First-principles data

protactinium indium antimonide Pa2InSb3 (P-4m2, #115) / r²SCAN+rVV10 / intensity reflection coefficient at 450 nm 50 % / intensity reflection coefficient at 550 nm 49 % / intensity reflection coefficient at 633 nm 56 % / intensity reflection coefficient at 650 nm 55 %
Ba3Rh3In (Cmcm) / r²SCAN / intensity reflection coefficient at 450 nm 51 % / intensity reflection coefficient at 550 nm 49 % / intensity reflection coefficient at 633 nm 50 % / intensity reflection coefficient at 650 nm 51 %
Y2SbSe (Pmmn, #59) / r²SCAN+rVV10 / intensity reflection coefficient at 450 nm 33 % / intensity reflection coefficient at 550 nm 28 % / intensity reflection coefficient at 633 nm 23 % / intensity reflection coefficient at 650 nm 22 %
lanthanum iridium indium carbide La2IrInC (P4/mmm, #123) / r²SCAN / intensity reflection coefficient at 450 nm 45 % / intensity reflection coefficient at 550 nm 54 % / intensity reflection coefficient at 633 nm 61 % / intensity reflection coefficient at 650 nm 61 %
B2 GdCd / r²SCAN / intensity reflection coefficient at 450 nm 43 % / intensity reflection coefficient at 550 nm 54 % / intensity reflection coefficient at 633 nm 57 % / intensity reflection coefficient at 650 nm 56 %
AcTiAsO2 (Cmcm, #63) / r²SCAN / intensity reflection coefficient at 450 nm 38 % / intensity reflection coefficient at 550 nm 32 % / intensity reflection coefficient at 633 nm 32 % / intensity reflection coefficient at 650 nm 32 %
samarium ruthenium boride SmRu3B2 (P6/mmm, #191) / r²SCAN / intensity reflection coefficient at 450 nm 44 % / intensity reflection coefficient at 550 nm 43 % / intensity reflection coefficient at 633 nm 57 % / intensity reflection coefficient at 650 nm 59 %
WRu2Ir intermetallic (Amm2, #38) / r²SCAN / intensity reflection coefficient at 450 nm 62 % / intensity reflection coefficient at 550 nm 61 % / intensity reflection coefficient at 633 nm 60 % / intensity reflection coefficient at 650 nm 60 %
magnesium nickel ruthenium phosphide MgNiRuP2 (I-4m2, #119) / r²SCAN / intensity reflection coefficient at 450 nm 40 % / intensity reflection coefficient at 550 nm 45 % / intensity reflection coefficient at 633 nm 54 % / intensity reflection coefficient at 650 nm 56 %
scandium silver germanide ScAgGe (P-6m2, #187) / r²SCAN / intensity reflection coefficient at 450 nm 51 % / intensity reflection coefficient at 550 nm 51 % / intensity reflection coefficient at 633 nm 48 % / intensity reflection coefficient at 650 nm 47 %
titanium vanadium gallium carbide TiV3Ga2C2 (P3m1, #156) / r²SCAN / intensity reflection coefficient at 450 nm 50 % / intensity reflection coefficient at 550 nm 50 % / intensity reflection coefficient at 633 nm 48 % / intensity reflection coefficient at 650 nm 49 %
YZrGa3 intermetallic (Cmcm, #63) / r²SCAN / intensity reflection coefficient at 450 nm 42 % / intensity reflection coefficient at 550 nm 46 % / intensity reflection coefficient at 633 nm 49 % / intensity reflection coefficient at 650 nm 49 %
ZrRuSn intermetallic (P4/nmm, #129) / r²SCAN / intensity reflection coefficient at 450 nm 46 % / intensity reflection coefficient at 550 nm 49 % / intensity reflection coefficient at 633 nm 44 % / intensity reflection coefficient at 650 nm 43 %
La6RuGa2 intermetallic (P-62m, #189) / r²SCAN / intensity reflection coefficient at 450 nm 62 % / intensity reflection coefficient at 550 nm 60 % / intensity reflection coefficient at 633 nm 57 % / intensity reflection coefficient at 650 nm 56 %
ScAu4ZnAl2 intermetallic (R-3m, #166) / r²SCAN / intensity reflection coefficient at 450 nm 57 % / intensity reflection coefficient at 550 nm 58 % / intensity reflection coefficient at 633 nm 64 % / intensity reflection coefficient at 650 nm 65 %
CrPt2Zn intermetallic (I4/mmm, #139) / r²SCAN / intensity reflection coefficient at 450 nm 61 % / intensity reflection coefficient at 550 nm 67 % / intensity reflection coefficient at 633 nm 67 % / intensity reflection coefficient at 650 nm 66 %
NiRu4Ir5 intermetallic (P4/mmm, #123) / r²SCAN / intensity reflection coefficient at 450 nm 74 % / intensity reflection coefficient at 550 nm 74 % / intensity reflection coefficient at 633 nm 74 % / intensity reflection coefficient at 650 nm 74 %
strontium yttrium zirconium arsenide Sr2YZrAs4 (P2/m, #10) / r²SCAN+rVV10 / intensity reflection coefficient at 450 nm 27 % / intensity reflection coefficient at 550 nm 37 % / intensity reflection coefficient at 633 nm 35 % / intensity reflection coefficient at 650 nm 35 %
Co2Pt intermetallic (Cmcm, #63) / r²SCAN / intensity reflection coefficient at 450 nm 65 % / intensity reflection coefficient at 550 nm 67 % / intensity reflection coefficient at 633 nm 68 % / intensity reflection coefficient at 650 nm 68 %
La3Pd4Zn4 (C2/m) / r²SCAN / intensity reflection coefficient at 450 nm 46 % / intensity reflection coefficient at 550 nm 52 % / intensity reflection coefficient at 633 nm 64 % / intensity reflection coefficient at 650 nm 65 %
Y2Pd5Sn2 (P4/mmm) / r²SCAN / intensity reflection coefficient at 450 nm 49 % / intensity reflection coefficient at 550 nm 52 % / intensity reflection coefficient at 633 nm 63 % / intensity reflection coefficient at 650 nm 65 %
La2Rh4Sn3Bi (P-4m2) / r²SCAN / intensity reflection coefficient at 450 nm 42 % / intensity reflection coefficient at 550 nm 46 % / intensity reflection coefficient at 633 nm 46 % / intensity reflection coefficient at 650 nm 47 %
Ba3Zn2Bi4 intermetallic (C2/m, #12) / r²SCAN+rVV10 / intensity reflection coefficient at 450 nm 46 % / intensity reflection coefficient at 550 nm 44 % / intensity reflection coefficient at 633 nm 45 % / intensity reflection coefficient at 650 nm 45 %
palladium aluminum phosphide Pd8AlP2 (C2/m, #12) / r²SCAN / intensity reflection coefficient at 450 nm 51 % / intensity reflection coefficient at 550 nm 55 % / intensity reflection coefficient at 633 nm 57 % / intensity reflection coefficient at 650 nm 58 %